Sc2ZrSe4 (space group Cmmm) / PET-OMat-S (machine-learned potential) / ΔHf -1.59 eV atom⁻¹
C9H14CdKN3O10 (space group P-1) / r2SCAN+rVV10 / stiffness matrix element C44 11.0 GPa / stiffness matrix element C55 11.2 GPa / stiffness matrix element C66 18.0 GPa / stiffness matrix element C14 8.9 GPa / stiffness matrix element C15 3.6 GPa / stiffness matrix element C16 5.9 GPa
RbKAuAs (space group No. 40) / r2SCAN+rVV10 / zz component of the Rb electric-field-gradient tensor in its principal axis system -2.66 ×10²¹ V/m² / Rb-site field-gradient asymmetry parameter 0.66 / Rb quadrupolar coupling magnitude 8.59 MHz / highest pure quadrupole resonance frequency of rubidium 4.60 MHz / zz component of the K electric-field-gradient tensor in its principal axis system -1.01 ×10²¹ V/m² / K-site field-gradient asymmetry parameter 0.73
ZrSnPtSe6 (space group P3m1) / LDA / mean atomic volume 22.5 Å3/atom
Y₆Si₂BiSe₃ (space group No. 12) / r2SCAN+rVV10 / unscreened Drude ħω_p 3.06 eV / minimum unscreened plasma energy over polarizations 2.88 eV / lowest-energy plasmon 15.59 eV / interband threshold energy Eib 0.66 eV / solar absorptivity of the opaque material 62 % / VLT (10 nm film) 43 %
BaZn5Ga7 (space group Imm2) / r2SCAN / absorptive part of the interband relative permittivity at 0.5 eV 201 / absorptive part of the interband relative permittivity at 0.75 eV 113 / absorptive part of the interband relative permittivity at 1 eV 77 / absorptive part of the interband relative permittivity at 1.25 eV 64 / absorptive part of the interband relative permittivity at 1.5 eV 54 / absorptive part of the interband relative permittivity at 2 eV 29
HfBiSb (space group No. 129), 1/1 SL / vdW-DF (remark: doubtful) / c12 70.84 GPa
Hf₂Ti₂In (space group No. 59), 2/2 SL / PBEsol / DOS near EF (about ±0.4 eV) 1.182 states/eV per atom
Ti5CuBi3 (space group P63/mcm) / r2SCAN / ρ 9.18 g/cm³ / E_compound − E_competing phases 16 meV atom⁻¹ / E_coh per atom 4.01 eV atom⁻¹ / density of states at the Fermi level 0.55 per eV per atom
Sc₄₀O₆₀ glass, F on the O site, average over sites / HSE06 (remark: this method missed its lab check; a learned potential made the glass; only 2 of 6 sites gave a value) / 0 → +1 charge transition level above the valence band top, atoms fixed in the relaxed structure of charge state 0 3.76 eV / EC − Et, vertical transition 0 → +1 1.79 eV
Y2AgZn4Ga3 (space group P-4m2) / r2SCAN / ratio of absorption cross-section to particle volume for a small sphere suspended in water at wavelengths of 400 to 700 nm 16 μm²/μm³ / ratio of absorption cross-section to particle volume for a small sphere suspended in water at wavelengths of 700 to 1350 nm 6.2 μm²/μm³
Th3Cd2C (space group P4132) / r2SCAN / mean atomic volume 24.4 Å3/atom